First-principles data

Compound; Symmetry; Method; Remark; Result
tantalum diphosphide; C2/m; DFT (PBE); -; "unit cell volume (12 atoms) 192.4 Å³; volume per atom 16.03 Å³"
yttrium scandium indium nitride Y2ScInN4; R3m; SevenNet-l3i5 (machine-learned potential); -; "unit cell volume (hexagonal axes) 325.8 Å³; number of atoms in the cell 24; volume per atom 13.57 Å³"
Lu-Zr-Mo compound LuZr2Mo6; P-3m1; DFT (PBE); -; unit cell volume (Z = 2) 335.0 Å³
Sc-Rh-Sn compound Sc2RhSn; P4/mmm; optPBE-vdW; -; "unit cell volume (Z = 1) 80.11 Å³; volume per atom 20.03 Å³"
Ag2CdSiS2Se2; Fmm2; DFT (r2SCAN); -; "unit cell volume 766.0 Å³; number of atoms in the cell 32"
HfNi3Zn4; I4/mmm; DFT (r2SCAN); -; "unit cell volume 214.9 Å³; number of formula units Z 2"
skutterudite LaRu4Sb12; -; rev-vdW-DF2; -; "unit cell volume (34 atoms) 818.0 Å³; volume per atom 24.06 Å³"
Li3AgB4C4; P2/m; DFT (PBE); -; "unit cell volume 100.9 Å³; number of atoms in the cell 12"
Al2ScSn; P4/mmm; DFT (r2SCAN); -; "unit cell volume 76.70 Å³; number of formula units Z 1"
potassium sodium titanium fluoride K2NaTiF6; Immm; r2SCAN+U; -; unit cell volume (20 atoms) 292.4 Å³
Na2MnAs; P4/nmm; DFT (r2SCAN); -; "unit cell volume (Z = 2) 196.8 Å³; volume per atom 24.60 Å³"
Li6Sb2Se5S; P1; PET-OMat-S (machine-learned potential); -; "unit cell volume (14 atoms) 322.0 Å³; volume per atom 23.00 Å³"
zirconium ruthenium silicide ZrRu5Si4; P4/mmm; hybrid DFT (HSE06); -; "unit cell volume 131.4 Å³; number of formula units Z 1"
Li7Cd4In2P7; Cm; DFT (r2SCAN); -; "unit cell volume (40 atoms) 783.6 Å³; volume per atom 19.59 Å³"
calcium scandium aluminum selenide Ca2Sc2AlSe6; C2/m; r2SCAN+D3(BJ)-ATM; -; "unit cell volume 522.0 Å³; number of atoms in the cell 22"
Cu2ZrSe3; C2/m; DFT (PBEsol); -; "unit cell volume (Z = 4) 487.9 Å³; volume per atom 20.33 Å³"
Sr-Ni-Cu-Zn compound SrNiCuZn; R3m; DFT (r2SCAN); -; unit cell volume (hexagonal axes, 12 atoms) 238.4 Å³
neodymium strontium nitride Nd3SrN; Pm-3m; DFT (r2SCAN); doubtful: the run may have ended in a false, metastable or unconverged electronic or spin state; "unit cell volume (5 atoms) 145.7 Å³; volume per atom 29.14 Å³"
Cu2AlGaI8; C2; hybrid DFT (HSE06); -; unit cell volume (24 atoms) 968.2 Å³
cesium aluminum telluride CsAlTe2; C2/c; r2SCAN+rVV10; -; "unit cell volume 640.0 Å³; number of formula units Z 4; volume per atom 40.00 Å³"
calcium platinum silicide CaPt5Si2; Immm; DFT (r2SCAN); -; unit cell volume (Z = 2) 265.0 Å³
Sr2CN2F2; P-3m1; SevenNet-l3i5+D3(BJ) (machine-learned potential); -; "unit cell volume 119.2 Å³; number of atoms in the cell 7"
orthorhombic platinum monosilicide; Pnma; DFT (r2SCAN); -; unit cell volume (8 atoms) 120.8 Å³
tantalum niobium telluride Ta2NbTe4; Pm; DFT (PBEsol); -; "unit cell volume 350.3 Å³; number of atoms in the cell 14; volume per atom 25.02 Å³"
PbGa2S2Se2; Cccm; optB88-vdW; -; "unit cell volume (Z = 4) 733.6 Å³; volume per atom 26.20 Å³"
thallium copper telluride TlCu2Te2; I4/mmm; r2SCAN+rVV10; -; "unit cell volume 242.6 Å³; number of atoms in the cell 10"
gallium(III) antimonide-I; -; DFT (LDA); -; unit cell volume (8 atoms) 222.5 Å³
RbTlGaAlS4; C2/c; DFT (r2SCAN); -; unit cell volume (64 atoms) 1654 Å³
Au2SiSb; R3m; DFT (r2SCAN); -; "unit cell volume (hexagonal axes) 249.6 Å³; number of atoms in the cell 12"
SrSnSe2; Cm; DFT (PBEsol); -; "unit cell volume 227.3 Å³; number of formula units Z 2"
TaMoCN; Pmm2; DFT (PBEsol); -; "unit cell volume (Z = 1) 41.68 Å³; volume per atom 10.42 Å³"
Ba16YAg8Sc7O32; I4/mmm; DFT (r2SCAN); -; unit cell volume (Z = 2) 2321 Å³